Computed values

- NaTl2InF6 [P-3m1]: PBE0 net magnetic moment 0.00 μB/formula unit
- CuAlS2 [Pmc21]: r2SCAN meta-GGA net magnetic moment 0.00 μB/formula unit
- ScInTe2 [R-3m, #166]: r2SCAN meta-GGA net magnetic moment 0.00 μB/formula unit
- Ru3Ir2ZnSi4 [P4/mmm, #123]: r2SCAN meta-GGA net magnetic moment 0.00 μB/formula unit
- SrMn4O8 [I4/m, #87]: r2SCAN+U (remark: the magnetic order is undecided) net magnetic moment 14.00 μB/formula unit
- LiAc2PdO6 [P21/c, #14]: r2SCAN meta-GGA net magnetic moment 1.0 μB/formula unit
- Ni5Si [Cm, #8]: r2SCAN meta-GGA net magnetic moment 1.59 μB/formula unit
- TlFeO3 [R-3c, #167]: r2SCAN meta-GGA (remark: another spin order may be lower) net magnetic moment 5.00 μB/formula unit